{"formula": "GaCa₃As₃", "sg": "Pnma", "xc": "r2SCAN", "gravimetric heat capacity at constant volume (298 K) [J/g·K]": 0.400}
{"formula": "Al₂Co₃Mn", "sg": "P4/mmm", "xc": "r2SCAN", "gravimetric heat capacity at constant volume (298 K) [J/g·K]": 0.457}
{"formula": "Sr(OH)2·H2O", "sg": "Pmc21", "xc": "r2SCAN+rVV10", "gravimetric heat capacity at constant volume (298 K) [J/g·K]": 0.808}
{"formula": "Ag2BiO3", "sg": "Pnn2", "xc": "r2SCAN", "gravimetric heat capacity at constant volume (298 K) [J/g·K]": 0.277}
{"formula": "PtS₂O₆F₂", "sg": "P-3", "xc": "r2SCAN+rVV10", "gravimetric heat capacity at constant volume (298 K) [J/g·K]": 0.465}
{"formula": "Sc₅CuTe₈", "sg": "F-43m", "xc": "r2SCAN+rVV10", "gravimetric heat capacity at constant volume (298 K) [J/g·K]": 0.256}